DFT results

Formula  Space group  System  Method  Remark  Result  expt.
CaGeF6  No. 148  -  DFT-r2SCAN  -  ab-plane hole mass 46 m_0; m_h* along c 30 m_0  -
SrAgP  P63/mmc  -  DFT-r2SCAN  -  Fröhlich polaron coupling constant for holes 0.485; polaron binding energy for holes 13 meV; polaron mass for holes 0.21 m_0; effective longitudinal optical phonon frequency 27 meV  -
Ba2CoAgC  No. 123  -  mBEEF  -  atomic volume 25.2 A^3/atom  -
CaPtWO6  No. 149  -  DFT (LDA)  doubtful  CBM effective mass 3.70 m_0  -
Ba2Pd4InGe  P-3m1  -  DFT-r2SCAN  -  unscreened Drude plasma frequency ħω_p 4.77 eV; minimum principal-axis bare plasma energy ħω_p,min 1.02 eV; lowest volume plasmon energy E_p 9.29 eV; localised surface plasmon Q factor (−ε_1/ε_2) for 633 nm light 0.24; opaque-surface solar absorptance α_sol 41 %; visible light transmittance of a 10 nm film 45 %  -
Pt4Cu  No. 87  -  MACE-MPA-0 (machine-learned potential)  -  min. optical phonon freq. at Γ (imag. as negative) 82.43 1/cm  -
Sc2ZrPdPt2  No. 15  +1% (001) biaxial strain  DFT-r2SCAN  -  a-axis lattice constant 5.590 Å; b lattice parameter 15.26 Å; unit-cell parameter c 5.495 Å; density 9.890 g/cc; average nearest-neighbour interatomic distance 2.754 Å; minimum first-shell distance around Zr 2.747 Å  -
Ba2CaTeO6  No. 225  -  DFT-r2SCAN  -  atomic volume 14.8 A^3/atom  -
LiAl2NbO6  No. 146  -  SevenNet-0+D3(BJ) (machine-learned potential)  -  bulk modulus K 149 GPa  -
CuZn2  No. 63  -  DFT-r2SCAN  -  formation enthalpy -0.09 eV/atom  CuZn2 (phase not stated): formation enthalpy = -10.413 kcal/mol
LTA-type zeolite silicon(IV) oxide  -  P_Si defect  the study of a defect in HSE06 (with r2SCAN's lattice and size correction)  -  HSE06 donor charge transition level below the conduction band minimum 1.71 eV; E_A − E_VBM of the defect (HSE06) 5.64 eV; ionisation energy of the defect's deepest level with respect to the nearer band edge (HSE06) 1.71 eV  -
ordered AgAlSe1.5S0.5  No. 5  v_Se defect, on the 2a site, fractional coordinates 0, 0.71, 0  r2SCAN with HSE06 band edges  -  emission FWHM at 300 K for hole capture in charge state -1 0.29 eV  -
BaAsSe3  No. 14  -  r2SCAN+rVV10  -  EFG tensor eigenvalue V_zz for Ba -3.86 ×10²¹ V/m²; EFG asymmetry parameter η at the Ba site 0.13; magnitude of C_Q(Ba) 22.0 MHz; highest Ba NQR frequency 11.0 MHz; EFG tensor eigenvalue V_zz for As -0.76 ×10²¹ V/m²; EFG asymmetry parameter η at the As site 0.89  -
Pnnm RuAs2(001) on P42/nmc HfO2(101)  -  -  r2SCAN+rVV10 with HSE06 band edges  -  barrier height for holes going from RuAs2 to HfO2 3.81 eV; barrier height for electrons going from HfO2 to RuAs2 -1.49 eV  -
YSb3Te6  No. 11  -  r2SCAN+rVV10  -  theoretical E_gap 0.47 eV  -
wurtzite-derived Mg2PN3  -  -  AFQMC on cohesion (with the RPA's size correction)  -  E_coh (AFQMC) 4.652 eV/atom; ratio of the correlation contribution to the total cohesive energy 43 %  -